ZnBeGe2N4 in I-4 | r2SCAN meta-GGA | frequency of the most intense Raman mode: 600 cm-1 | area % of the strongest Raman peak: 41 | Raman scattering efficiency of the most intense mode: 290 ×10⁻⁹ per cm per sr | total Raman scattering efficiency S: 710 ×10⁻⁹ per cm per sr | average electronic dielectric constant: 5.29
ZnGa2Se3S in P1, no. 1 | r2SCAN meta-GGA | frequency of the most intense Raman mode: 166 cm-1 | area % of the strongest Raman peak: 34 | Raman scattering efficiency of the most intense mode: 1300 ×10⁻⁹ per cm per sr | total Raman scattering efficiency S: 3700 ×10⁻⁹ per cm per sr | average electronic dielectric constant: 6.43